P-type transport in HgCdSe2 [#8] was studied in r2SCAN with spin–orbit coupling (remark: The undoped crystal's own electrons and holes change the coefficient by 10 μV/K or more up to 10¹⁹ per cm³ at 300 K, up to 10¹⁹ at 600 K and up to 10²⁰ at 900 K, and the second set's often at heavier doping and lower temperature too. Those values, of which some even have their sign reversed, hang on the gap, and on giving electrons and holes the same relaxation time. r2SCAN usually makes a gap too narrow. HSE06 gives these bands a gap of 0.54 eV), where its 300 K Seebeck coefficient when doped to 1e+18 carriers per cubic centimeter equals 71 μV/K, its 300 K Seebeck coefficient when doped to 1e+19 carriers per cubic centimeter equals 288 μV/K, its 300 K Seebeck coefficient when doped to 1e+20 carriers per cubic centimeter equals 129 μV/K and its 300 K Seebeck coefficient when doped to 1e+21 carriers per cubic centimeter equals 51 μV/K.